First-principles data

GaAs, Cd on the Ga site by r2SCAN with HSE06 band edges → (0/-) defect level above the top of the valence band 0.03 eV, (0/-) defect level below the bottom of the conduction band 1.32 eV [observed: GaAs (zincblende, F-43m): defect level above the valence band = 0.035 eV (for Cd, acceptor, Ga site), defect level above the valence band = 0.035 eV (for Cd, acceptor)]
4H SiC(0001)A/trigonal CaMg2N2(0001) junction by r2SCAN+rVV10 → shortest interfacial contact distance 1.83 Å
Ga3Zn3Mg10 in No. 189 by DFT-r2SCAN → interband ε2 at 0.5 eV 179, interband ε2 at 0.75 eV 119, interband ε2 at 1 eV 67, interband ε2 at 1.25 eV 50, interband ε2 at 1.5 eV 42, interband ε2 at 2 eV 23
MgCdHg3S5 in R3m, -4.5% biaxial strain in the (10-10) plane by PBEsol+D3(BJ) → volume per atom 23.3 Å^3/atom
fluorite EuF2 by r2SCAN+D3 → shear modulus of a randomly oriented polycrystal 33.2 GPa, orientation-averaged Young's modulus 87.3 GPa, aggregate Poisson's ratio 0.316, elastic tensor component C11 126 GPa, elastic tensor component C12 55.5 GPa, elastic tensor component C13 55.5 GPa [observed: shear modulus = 30.81 GPa (fluorite, 300 K, Hill average, ultrasonic pulse), Poisson's ratio = 0.294 (fluorite, single crystal, 300 K, Hill average of single-crystal constants, ultrasonic pulse), C11 = 121.6 GPa (fluorite, single crystal, 77 K, ultrasonic), C12 = 43.4 GPa (fluorite, single crystal, 300 K, ultrasonic)]
PtTe2 monolayer/Ti(0001) interface by r2SCAN+rVV10 (remark: the sheet didn't stay whole) → work per unit area to rigidly separate the interface 2.25 J m⁻², interface distance d 2.38 Å, contact work function 4.67 eV, vacuum level (VL) shift due to the added sheet 0.00271 eV
Ga5Zn3Ca2 in No. 72 by DFT-r2SCAN → Re εr at 633 nm wavelength -1.6, ε2 at 633 nm 29
clathrate-I Au3Ba4Ge20 by DFT-PBE → enthalpy of formation -0.33 eV per atom
YbSc3B4O12 in No. 2 by DFT-r2SCAN → volume per atom 10.4 Å^3/atom
Ba2O5S in No. 12 by DFT-r2SCAN → highest lattice vibrational frequency 1193 1/cm, highest longitudinal-optic mode frequency at the Brillouin zone centre 1193 1/cm, mean phonon frequency 385 1/cm, Debye temperature from the mean lattice vibrational frequency 739 K, width of the largest phonon bandgap 351 1/cm, zero-point energy (ZPE) 71.7 meV/atom
HfRu2Si in No. 225, Ru vacancy, in the growth that favours it most by r2SCAN with HSE06 band edges (remark: further charges may be stable) → defect formation energy at the valence band maximum (q = -2) 0.92 eV
Mg3Zr in Pm-3m by DFT-r2SCAN → electronic DOS at the Fermi energy 0.71 per eV per atom